Calculated properties

tetragonal LaOF in P4/nmm; PBEsol; cell volume 94.32 Å³; number of formula units Z 2; volume per atom 15.72 Å³
TaNb6W5 in Immm; r²SCAN; cell volume (24 atoms) 407.8 Å³
caustic potash (KOH) in P2_1/c; optB88-vdW; cell volume (12 atoms) 162.6 Å³; volume per atom 13.55 Å³
indium tin selenide InSnSe3 in P-31m; HSE06+D3; cell volume 262.6 Å³; number of atoms in the cell 10
magnesium nickel oxide MgNi3O4 in P6_3mc; r2SCAN+U; cell volume (16 atoms) 148.8 Å³; volume per atom 9.300 Å³
Ba-Sr-Au compound Ba2SrAu in P4/mmm; PET-MAD-S 1.6 (machine-learned potential); cell volume (4 atoms) 178.8 Å³
Sr-Pd-Cd compound Sr2Pd5Cd5 in P-6m2; PW91; cell volume 259.6 Å³; number of formula units Z 1
rock salt vanadium(II) oxide in Fm-3m; r²SCAN; cell volume 72.08 Å³; number of formula units Z 4; volume per atom 9.009 Å³
gallium aluminum phosphide GaAlP2 in Cm; PBEsol; cell volume 162.3 Å³; number of formula units Z 2
Mg-Pt-Cu-Pb compound MgPtCuPb in F-43m; PET-OMAD-S (machine-learned potential); cell volume (Z = 4) 277.7 Å³
Mn3Fe4 in C2/m; PBEsol; cell volume 149.6 Å³; number of atoms in the cell 14; volume per atom 10.69 Å³
lanthanum gallium aluminum silicide La2GaAl4Si in Amm2; optB86b-vdW; cell volume 340.8 Å³; number of atoms in the cell 16; volume per atom 21.30 Å³
YScGa2N4 in C2/m; r2SCAN+D3(BJ)-ATM; cell volume 182.0 Å³; number of formula units Z 2
scandium nickel antimonide ScNi2Sb in Fm-3m; SevenNet-0 (machine-learned potential); cell volume 241.8 Å³; number of formula units Z 4
yttrium indium copper oxide YIn2Cu3O6 in C2/m; PBEsol; cell volume (Z = 2) 340.4 Å³
rhombohedral KNbO3 in R3m; r²SCAN; cell volume (hexagonal axes, 15 atoms) 195.2 Å³
aluminium tetraoxycarbide (Al4CO4) in Cmc2_1; SevenNet-0+D3(BJ) (machine-learned potential); cell volume 448.9 Å³; number of formula units Z 4
hafnium oxide Hf6O in R-3; r²SCAN; cell volume (hexagonal axes, 21 atoms) 407.8 Å³
c-boron nitride; revTPSS; cell volume (Z = 4) 47.41 Å³
InGaSbBi in R3m; PET-OMat-S (machine-learned potential); cell volume (hexagonal axes) 422.8 Å³; number of formula units Z 3
ferric antimonate (FeSbO4) in I4_1md; PET-OMat-S (machine-learned potential); cell volume (Z = 4) 276.0 Å³
chromium bismuth oxide CrBiO3 in Pm-3m; r²SCAN (remark: not the ground state); cell volume (Z = 1) 57.47 Å³; volume per atom 11.49 Å³
zirconium tantalum silicide ZrTa3Si4 in Pm; PET-OMat-S (machine-learned potential); cell volume 127.2 Å³; number of formula units Z 1
Co-Cu compound CoCu in P-6m2; MEAM (force field); cell volume 23.22 Å³; number of atoms in the cell 2